Computed values

According to HSE06+SOC, conduction-band electrons in Ba2SrF6 (space group Immm, #71) has a Seebeck coefficient at 600 K and a carrier concentration of 1e+18 cm⁻³ of -496 μV/K, a Seebeck coefficient at 600 K and a carrier concentration of 1e+19 cm⁻³ of -300 μV/K and a Seebeck coefficient at 600 K and a carrier concentration of 1e+20 cm⁻³ of -126 μV/K.
According to r2SCAN+SOC, p-type conduction in Ag2GeP2 (space group I-42d, #122) (remark: The undoped crystal's own electrons and holes change the coefficient by 10 μV/K or more up to 10¹⁹ per cm³ at 300 K, up to 10¹⁹ at 600 K and up to 10²⁰ at 900 K, and the second set's often at heavier doping and lower temperature too. Those values, of which some even have their sign reversed, hang on the overlap, and on giving electrons and holes the same relaxation time. r2SCAN can close a real gap. HSE06 gives these bands a gap of 0.19 eV) has a Seebeck coefficient at 600 K and a carrier concentration of 1e+18 cm⁻³ of -3 μV/K, a Seebeck coefficient at 600 K and a carrier concentration of 1e+19 cm⁻³ of 37 μV/K and a Seebeck coefficient at 600 K and a carrier concentration of 1e+20 cm⁻³ of 69 μV/K.
According to r2SCAN+SOC, conduction-band electrons in 2H-molybdenum diselenide (remark: The undoped crystal's own electrons and holes change the coefficient by 10 μV/K or more up to 10¹⁸ per cm³ at 900 K, and the second set's often at heavier doping and lower temperature too. Those values hang on the gap, and on giving electrons and holes the same relaxation time. r2SCAN usually makes a gap too narrow. HSE06 gives these bands a gap of 1.37 eV) has a Seebeck coefficient at 600 K and a carrier concentration of 1e+18 cm⁻³ of -696 μV/K, a Seebeck coefficient at 600 K and a carrier concentration of 1e+19 cm⁻³ of -499 μV/K, a Seebeck coefficient at 600 K and a carrier concentration of 1e+20 cm⁻³ of -305 μV/K and a Seebeck coefficient at 600 K and a carrier concentration of 1e+21 cm⁻³ of -137 μV/K.
According to HSE06+SOC, electrons in Cu2CdIn2Se5 (space group Cm) has a Seebeck coefficient at 600 K and a carrier concentration of 1e+18 cm⁻³ of -270 μV/K and a Seebeck coefficient at 600 K and a carrier concentration of 1e+19 cm⁻³ of -118 μV/K.
According to r2SCAN+SOC, conduction-band electrons in Ta2NiRuSn2 (space group I-42d, #122) (remark: The undoped crystal's own electrons and holes change the coefficient by 10 μV/K or more up to 10¹⁹ per cm³ at 600 K and up to 10¹⁹ at 900 K, and the second set's often at heavier doping and lower temperature too. Those values hang on the gap, and on giving electrons and holes the same relaxation time. HSE06 gives these bands a gap of 0.64 eV) has a Seebeck coefficient at 600 K and a carrier concentration of 1e+18 cm⁻³ of -230 μV/K, a Seebeck coefficient at 600 K and a carrier concentration of 1e+19 cm⁻³ of -396 μV/K, a Seebeck coefficient at 600 K and a carrier concentration of 1e+20 cm⁻³ of -221 μV/K and a Seebeck coefficient at 600 K and a carrier concentration of 1e+21 cm⁻³ of -76 μV/K.
At the r2SCAN+SOC level, p-type conduction in BaMgO2 (space group P4/nmm, #129) shows a Seebeck coefficient at 600 K and a carrier concentration of 1e+18 cm⁻³ of 830 μV/K, a Seebeck coefficient at 600 K and a carrier concentration of 1e+19 cm⁻³ of 631 μV/K, a Seebeck coefficient at 600 K and a carrier concentration of 1e+20 cm⁻³ of 433 μV/K and a Seebeck coefficient at 600 K and a carrier concentration of 1e+21 cm⁻³ of 234 μV/K.
At the r2SCAN+SOC level, p-type conduction in rocksalt barium oxide shows a Seebeck coefficient at 600 K and a carrier concentration of 1e+18 cm⁻³ of 764 μV/K, a Seebeck coefficient at 600 K and a carrier concentration of 1e+19 cm⁻³ of 566 μV/K, a Seebeck coefficient at 600 K and a carrier concentration of 1e+20 cm⁻³ of 369 μV/K and a Seebeck coefficient at 600 K and a carrier concentration of 1e+21 cm⁻³ of 188 μV/K.
According to HSE06+SOC, p-type conduction in In2GaAlTe4 (space group C2, #5) has a Seebeck coefficient at 600 K and a carrier concentration of 1e+18 cm⁻³ of 572 μV/K, a Seebeck coefficient at 600 K and a carrier concentration of 1e+19 cm⁻³ of 437 μV/K, a Seebeck coefficient at 600 K and a carrier concentration of 1e+20 cm⁻³ of 245 μV/K and a Seebeck coefficient at 600 K and a carrier concentration of 1e+21 cm⁻³ of 85 μV/K.
At the r2SCAN+SOC level, holes in PdSb2S4 (space group P21/c) (remark: The undoped crystal's own electrons and holes change the coefficient by 10 μV/K or more up to 10¹⁹ per cm³ at 900 K, and the second set's often at heavier doping and lower temperature too. Those values hang on the gap, and on giving electrons and holes the same relaxation time. r2SCAN usually makes a gap too narrow. HSE06 gives these bands a gap of 1.40 eV) shows a Seebeck coefficient at 600 K and a carrier concentration of 1e+18 cm⁻³ of 530 μV/K, a Seebeck coefficient at 600 K and a carrier concentration of 1e+19 cm⁻³ of 336 μV/K, a Seebeck coefficient at 600 K and a carrier concentration of 1e+20 cm⁻³ of 156 μV/K and a Seebeck coefficient at 600 K and a carrier concentration of 1e+21 cm⁻³ of 48 μV/K.
At the r2SCAN+SOC level, p-type conduction in CsCl-type ruthenium monosilicide (remark: The undoped crystal's own electrons and holes change the coefficient by 10 μV/K or more up to 10²⁰ per cm³ at 300 K, up to 10²¹ at 600 K and up to 10²¹ at 900 K, and the second set's often at heavier doping and lower temperature too. Those values, of which some even have their sign reversed, hang on the overlap, and on giving electrons and holes the same relaxation time. HSE06 gives these bands no gap) shows a Seebeck coefficient at 600 K and a carrier concentration of 1e+18 cm⁻³ of -11 μV/K, a Seebeck coefficient at 600 K and a carrier concentration of 1e+19 cm⁻³ of -11 μV/K, a Seebeck coefficient at 600 K and a carrier concentration of 1e+20 cm⁻³ of -10 μV/K and a Seebeck coefficient at 600 K and a carrier concentration of 1e+21 cm⁻³ of 2 μV/K.
According to r2SCAN+SOC, conduction-band electrons in CaAgVO4 (space group Pnma, #62) has a Seebeck coefficient at 600 K and a carrier concentration of 1e+18 cm⁻³ of -701 μV/K, a Seebeck coefficient at 600 K and a carrier concentration of 1e+19 cm⁻³ of -503 μV/K, a Seebeck coefficient at 600 K and a carrier concentration of 1e+20 cm⁻³ of -308 μV/K and a Seebeck coefficient at 600 K and a carrier concentration of 1e+21 cm⁻³ of -132 μV/K.
According to r2SCAN+SOC, holes in WSeS (space group P-3m1) (remark: The undoped crystal's own electrons and holes change the coefficient by 10 μV/K or more up to 10¹⁸ per cm³ at 900 K, and the second set's often at heavier doping and lower temperature too. Those values hang on the gap, and on giving electrons and holes the same relaxation time. r2SCAN usually makes a gap too narrow. HSE06 gives these bands a gap of 1.33 eV) has a Seebeck coefficient at 600 K and a carrier concentration of 1e+18 cm⁻³ of 551 μV/K, a Seebeck coefficient at 600 K and a carrier concentration of 1e+19 cm⁻³ of 354 μV/K, a Seebeck coefficient at 600 K and a carrier concentration of 1e+20 cm⁻³ of 168 μV/K and a Seebeck coefficient at 600 K and a carrier concentration of 1e+21 cm⁻³ of 61 μV/K.
At the HSE06+SOC level, p-type conduction in CsNaTiO3 (space group Cmcm, #63) shows a Seebeck coefficient at 600 K and a carrier concentration of 1e+18 cm⁻³ of 776 μV/K, a Seebeck coefficient at 600 K and a carrier concentration of 1e+19 cm⁻³ of 577 μV/K, a Seebeck coefficient at 600 K and a carrier concentration of 1e+20 cm⁻³ of 379 μV/K and a Seebeck coefficient at 600 K and a carrier concentration of 1e+21 cm⁻³ of 182 μV/K.
At the r2SCAN+SOC level, conduction-band electrons in BaZnBi2 (space group I4/mmm, #139) (remark: The undoped crystal's own electrons and holes change the coefficient by 10 μV/K or more up to 10²⁰ per cm³ at 300 K, up to 10²¹ at 600 K and up to 10²¹ at 900 K, and the second set's often at heavier doping and lower temperature too. Those values, of which some even have their sign reversed, hang on the overlap, and on giving electrons and holes the same relaxation time. r2SCAN can close a real gap. HSE06 gives these bands no gap) shows a Seebeck coefficient at 600 K and a carrier concentration of 1e+18 cm⁻³ of 1 μV/K, a Seebeck coefficient at 600 K and a carrier concentration of 1e+19 cm⁻³ of -1 μV/K, a Seebeck coefficient at 600 K and a carrier concentration of 1e+20 cm⁻³ of -15 μV/K and a Seebeck coefficient at 600 K and a carrier concentration of 1e+21 cm⁻³ of -77 μV/K.
According to r2SCAN+SOC, conduction-band electrons in Al4As2O9 (space group Pbam, #55) has a Seebeck coefficient at 600 K and a carrier concentration of 1e+18 cm⁻³ of -567 μV/K, a Seebeck coefficient at 600 K and a carrier concentration of 1e+19 cm⁻³ of -370 μV/K, a Seebeck coefficient at 600 K and a carrier concentration of 1e+20 cm⁻³ of -184 μV/K and a Seebeck coefficient at 600 K and a carrier concentration of 1e+21 cm⁻³ of -58 μV/K.
At the r2SCAN+SOC level, holes in Mg3Se2S (space group Cc) shows a Seebeck coefficient at 600 K and a carrier concentration of 1e+18 cm⁻³ of 733 μV/K, a Seebeck coefficient at 600 K and a carrier concentration of 1e+19 cm⁻³ of 535 μV/K, a Seebeck coefficient at 600 K and a carrier concentration of 1e+20 cm⁻³ of 339 μV/K and a Seebeck coefficient at 600 K and a carrier concentration of 1e+21 cm⁻³ of 154 μV/K.
According to r2SCAN+SOC, holes in SrTiO3 (space group P4mm) has a Seebeck coefficient at 600 K and a carrier concentration of 1e+18 cm⁻³ of 790 μV/K, a Seebeck coefficient at 600 K and a carrier concentration of 1e+19 cm⁻³ of 592 μV/K, a Seebeck coefficient at 600 K and a carrier concentration of 1e+20 cm⁻³ of 396 μV/K and a Seebeck coefficient at 600 K and a carrier concentration of 1e+21 cm⁻³ of 208 μV/K.
At the r2SCAN+SOC level, conduction-band electrons in zirconium trisulfide (space group P21/m, #11) shows a Seebeck coefficient at 600 K and a carrier concentration of 1e+18 cm⁻³ of -606 μV/K, a Seebeck coefficient at 600 K and a carrier concentration of 1e+19 cm⁻³ of -408 μV/K, a Seebeck coefficient at 600 K and a carrier concentration of 1e+20 cm⁻³ of -214 μV/K and a Seebeck coefficient at 600 K and a carrier concentration of 1e+21 cm⁻³ of -77 μV/K.
At the HSE06+SOC level, conduction-band electrons in NH4Ga(NH3)F4 (space group C2/m, #12) shows a Seebeck coefficient at 600 K and a carrier concentration of 1e+18 cm⁻³ of -497 μV/K, a Seebeck coefficient at 600 K and a carrier concentration of 1e+19 cm⁻³ of -301 μV/K and a Seebeck coefficient at 600 K and a carrier concentration of 1e+20 cm⁻³ of -126 μV/K.
According to r2SCAN+SOC, conduction-band electrons in vanadium pentoxide (space group C2/m, #12) has a Seebeck coefficient at 600 K and a carrier concentration of 1e+18 cm⁻³ of -738 μV/K, a Seebeck coefficient at 600 K and a carrier concentration of 1e+19 cm⁻³ of -540 μV/K, a Seebeck coefficient at 600 K and a carrier concentration of 1e+20 cm⁻³ of -343 μV/K and a Seebeck coefficient at 600 K and a carrier concentration of 1e+21 cm⁻³ of -156 μV/K.
At the r2SCAN+SOC level, electrons in HfNBr (space group Pmmn) shows a Seebeck coefficient at 600 K and a carrier concentration of 1e+18 cm⁻³ of -556 μV/K, a Seebeck coefficient at 600 K and a carrier concentration of 1e+19 cm⁻³ of -357 μV/K, a Seebeck coefficient at 600 K and a carrier concentration of 1e+20 cm⁻³ of -161 μV/K and a Seebeck coefficient at 600 K and a carrier concentration of 1e+21 cm⁻³ of -24 μV/K.
At the HSE06+SOC level, p-type conduction in rubidium trisulfide (space group Cmc21, #36) shows a Seebeck coefficient at 600 K and a carrier concentration of 1e+18 cm⁻³ of 753 μV/K, a Seebeck coefficient at 600 K and a carrier concentration of 1e+19 cm⁻³ of 555 μV/K, a Seebeck coefficient at 600 K and a carrier concentration of 1e+20 cm⁻³ of 356 μV/K and a Seebeck coefficient at 600 K and a carrier concentration of 1e+21 cm⁻³ of 157 μV/K.
According to HSE06+SOC, p-type conduction in CaZn3O4 (space group Amm2, #38) has a Seebeck coefficient at 600 K and a carrier concentration of 1e+18 cm⁻³ of 773 μV/K, a Seebeck coefficient at 600 K and a carrier concentration of 1e+19 cm⁻³ of 575 μV/K, a Seebeck coefficient at 600 K and a carrier concentration of 1e+20 cm⁻³ of 379 μV/K and a Seebeck coefficient at 600 K and a carrier concentration of 1e+21 cm⁻³ of 195 μV/K.
According to HSE06+SOC, conduction-band electrons in barium trisulfide (space group P21212, #18) has a Seebeck coefficient at 600 K and a carrier concentration of 1e+18 cm⁻³ of -527 μV/K, a Seebeck coefficient at 600 K and a carrier concentration of 1e+19 cm⁻³ of -331 μV/K, a Seebeck coefficient at 600 K and a carrier concentration of 1e+20 cm⁻³ of -152 μV/K and a Seebeck coefficient at 600 K and a carrier concentration of 1e+21 cm⁻³ of -58 μV/K.
At the HSE06+SOC level, p-type conduction in α-lanthanum sulfide shows a Seebeck coefficient at 600 K and a carrier concentration of 1e+18 cm⁻³ of 679 μV/K, a Seebeck coefficient at 600 K and a carrier concentration of 1e+19 cm⁻³ of 481 μV/K, a Seebeck coefficient at 600 K and a carrier concentration of 1e+20 cm⁻³ of 291 μV/K and a Seebeck coefficient at 600 K and a carrier concentration of 1e+21 cm⁻³ of 123 μV/K.
According to r2SCAN+SOC, conduction-band electrons in Li8N2Te (space group I41md, #109) has a Seebeck coefficient at 600 K and a carrier concentration of 1e+18 cm⁻³ of -682 μV/K, a Seebeck coefficient at 600 K and a carrier concentration of 1e+19 cm⁻³ of -483 μV/K, a Seebeck coefficient at 600 K and a carrier concentration of 1e+20 cm⁻³ of -288 μV/K and a Seebeck coefficient at 600 K and a carrier concentration of 1e+21 cm⁻³ of -112 μV/K.
According to r2SCAN+SOC, conduction-band electrons in elpasolite Cs2KYF6 has a Seebeck coefficient at 600 K and a carrier concentration of 1e+18 cm⁻³ of -489 μV/K, a Seebeck coefficient at 600 K and a carrier concentration of 1e+19 cm⁻³ of -294 μV/K and a Seebeck coefficient at 600 K and a carrier concentration of 1e+20 cm⁻³ of -121 μV/K.
At the r2SCAN+SOC level, conduction-band electrons in zincblende magnesium sulfide shows a Seebeck coefficient at 600 K and a carrier concentration of 1e+18 cm⁻³ of -468 μV/K, a Seebeck coefficient at 600 K and a carrier concentration of 1e+19 cm⁻³ of -282 μV/K, a Seebeck coefficient at 600 K and a carrier concentration of 1e+20 cm⁻³ of -158 μV/K and a Seebeck coefficient at 600 K and a carrier concentration of 1e+21 cm⁻³ of -61 μV/K.
According to HSE06+SOC, conduction-band electrons in TiFeCoGa (space group F-43m, #216) has a Seebeck coefficient at 600 K and a carrier concentration of 1e+18 cm⁻³ of -789 μV/K, a Seebeck coefficient at 600 K and a carrier concentration of 1e+19 cm⁻³ of -591 μV/K, a Seebeck coefficient at 600 K and a carrier concentration of 1e+20 cm⁻³ of -394 μV/K and a Seebeck coefficient at 600 K and a carrier concentration of 1e+21 cm⁻³ of -205 μV/K.
According to r2SCAN+SOC, p-type conduction in Ta2PdS6 (space group C2/m, #12) (remark: The undoped crystal's own electrons and holes change the coefficient by 10 μV/K or more up to 10²⁰ per cm³ at 300 K, up to 10²⁰ at 600 K and up to 10²⁰ at 900 K, and the second set's often at heavier doping and lower temperature too. Those values, of which some even have their sign reversed, hang on the overlap, and on giving electrons and holes the same relaxation time. r2SCAN can close a real gap. HSE06 gives these bands a gap of 0.32 eV) has a Seebeck coefficient at 600 K and a carrier concentration of 1e+18 cm⁻³ of -8 μV/K, a Seebeck coefficient at 600 K and a carrier concentration of 1e+20 cm⁻³ of 31 μV/K and a Seebeck coefficient at 600 K and a carrier concentration of 1e+21 cm⁻³ of 18 μV/K.
According to r2SCAN+SOC, conduction-band electrons in ordered MgTe0.75Se0.25 (space group R3m, #160) has a Seebeck coefficient at 600 K and a carrier concentration of 1e+18 cm⁻³ of -401 μV/K, a Seebeck coefficient at 600 K and a carrier concentration of 1e+19 cm⁻³ of -211 μV/K and a Seebeck coefficient at 600 K and a carrier concentration of 1e+20 cm⁻³ of -75 μV/K.
According to r2SCAN+SOC, holes in PbZrO3 (space group P4mm) has a Seebeck coefficient at 600 K and a carrier concentration of 1e+18 cm⁻³ of 604 μV/K, a Seebeck coefficient at 600 K and a carrier concentration of 1e+19 cm⁻³ of 406 μV/K, a Seebeck coefficient at 600 K and a carrier concentration of 1e+20 cm⁻³ of 217 μV/K and a Seebeck coefficient at 600 K and a carrier concentration of 1e+21 cm⁻³ of 95 μV/K.